First-principles data

## La$_{2}$ZnPdO$_{6}$(011) surface (#14)
r2SCAN results
remark: may be polar
surface energy per unit area: 1.8 J/m2

## Th2C3 (I-43d), (321) surface
r2SCAN results
remark: perhaps lowered by a distortion
surface energy per unit area: 1.5 J/m2

## ordered ZnS$_{0.6}$Se$_{0.4}$(100) surface (#44), t$_{film}$ = 7.7 Å
MACE-MPA-0 (machine-learned potential) results
surface energy per unit area: 0.4 J/m2

## Ti$_{4}$SiN$_{2}$(130) surface (#63), Si termination above Ti
r2SCAN results
surface energy per unit area: 1.7 J/m2

## FeNi$_{3}$Ge$_{3}$As(11$\bar{1}$) surface (#6)
r2SCAN results
surface energy per unit area: 1.4 J/m2

## ordered Ta$_{0.5}$Nb$_{0.5}$O$_{2}$(010) surface (#4)
r2SCAN results
surface energy per unit area: 1.4 J/m2

## AgCu$_{2}$TaSe$_{4}$(101) surface (#111)
r2SCAN results
surface energy per unit area: 0.5 J/m2

## LiCrSi$_{2}$O$_{6}$(110) surface (#14), 2 O termination above 2 Cr
r²SCAN+U results
surface energy per unit area: 1.2 J/m2

## ordered BeSn$_{0.5}$Ge$_{0.5}$P$_{2}$(121) surface (#82)
r2SCAN results
surface energy per unit area: 1.1 J/m2

## V$_{4}$Rh(001) surface (#12), t$_{film}$ = 15.7 Å
rev-vdW-DF2 results
remark: doubtful: it includes the strain energy of another functional's geometry
surface energy per unit area: 3.1 J/m2

## HgCdTe2 (Pbam), (110) surface
r²SCAN+rVV10 results
surface energy per unit area: 0.3 J/m2

## TlPO$_{3}$(001) surface (#14), t$_{film}$ = 12.1 Å
r²SCAN+rVV10 results
remark: doubtful: it includes the strain energy of another functional's geometry
surface energy per unit area: 0.3 J/m2

## ordered ZnSnSb$_{1.5}$As$_{0.5}$(111) surface (#5)
r²SCAN+rVV10 results
surface energy per unit area: 0.6 J/m2

## ordered W$_{0.75}$Mo$_{0.25}$(211) surface (#225)
r2SCAN results
surface energy per unit area: 3.6 J/m2

## Hg$_{3}$BeS$_{4}$(114) surface (#121)
r2SCAN results
surface energy per unit area: 0.4 J/m2

## MnFe2CoAl4 (P4/mmm), (103) surface
r2SCAN results
surface energy per unit area: 1.9 J/m2